Q: What does DFT-r2SCAN give for ordered Mg0.5Hg0.5S in Cm, #8?
A: The lowest ω_opt(Γ) (< 0 if imaginary) is 58.15 cm⁻¹, the isotropically averaged linear thermal expansion coefficient (TEC) at 300 K is 13.11 10⁻⁶/K, the Gruneisen gamma at 300 K is 1.077, the Cp(300 K) is 46.22 J/(mol K) and the third-law entropy at 298.15 K is 68.84 J/(mol K).

Task: estimate the r2SCAN+rVV10 result for In2Se (indium(I) selenide) in I41/amd, #141.
Answer: energy above the convex hull 59 meV/atom, crystal binding energy relative to isolated atoms 3.04 eV per atom, N(EF) 0.22 per eV per atom, Sommerfeld constant without mass enhancement 1.59 mJ/(mol K²) and ρ 6.92 g/cm^3
Measurements on In2Se (phase not stated) find a density of 6.17 g/cm³.

Q: What does DFT-r2SCAN give for TiLaTeO6 in P-31c, #163?
A: The energy above the convex hull is 113 meV/atom, the crystal binding energy relative to isolated atoms is 5.65 eV per atom, the N(EF) is 0.18 per eV per atom, the Sommerfeld constant without mass enhancement is 3.87 mJ/(mol K²), the ρ is 5.44 g/cm^3 and the formation energy per atom including spin-orbit coupling is -2.540 eV per atom.

Q: What does r2SCAN, quasi-harmonic to first order, at constant pressure, with the electrons' part, if any give for LaNi2P2 in P4/nmm?
A: The Cp(300 K) from r2SCAN is 119.5 J/(mol K).

Task: estimate the PBEsol+DMFT at 600 K with a fixed double counting result for TiV in Pm-3m (double counting: fixed, bands: pbesol, kelvin: 600).
Answer: magnetic-ion contribution to the states at the poorer edge of the DMFT gap (0 if there is no gap or a wide band sets it) 0.00 % and electronic heat capacity coefficient by DMFT 26.2 mJ/(mol K²)
In the lab, Ti0.5V0.5 (alloy, bcc, Im-3m) shows a Sommerfeld coefficient of 10.5 mJ/(mol K²).

Task: estimate the DFT-r2SCAN result for Hf2MoAg in Fm-3m.
Answer: lowest ω_opt(Γ) (< 0 if imaginary) 140.0 cm⁻¹, isotropically averaged linear thermal expansion coefficient (TEC) at 300 K 8.001 10⁻⁶/K, Gruneisen gamma at 300 K 1.691, Cp(300 K) 99.40 J/(mol K) and third-law entropy at 298.15 K 155.68 J/(mol K)

Q: What does DFT-r2SCAN give for ZnAuLa4 in Pnma, #62?
A: The energy above the convex hull is 41 meV/atom, the crystal binding energy relative to isolated atoms is 3.83 eV per atom, the N(EF) is 0.99 per eV per atom, the Sommerfeld constant without mass enhancement is 13.98 mJ/(mol K²), the ρ is 7.37 g/cm^3 and the formation energy per atom including spin-orbit coupling is -0.409 eV per atom.

Task: estimate the r2SCAN+rVV10 result for SrSn2Cl6·5H2O in C2/c, #15.
Answer: CV at 50 K 127 J/(mol K), CV at 100 K 245 J/(mol K), CV at 200 K 358 J/(mol K), CV at 298 K 408 J/(mol K), CV at 600 K 468 J/(mol K) and CV at 1000 K 506 J/(mol K)